First-principles data

Formula & Space group & Functional & Unit cell volume (10 atoms) [Å³] \\
\hline
tetragonal Y$_2$Se$_2$Te & I-4m2 & DFT (PBEsol) & 328.2 \\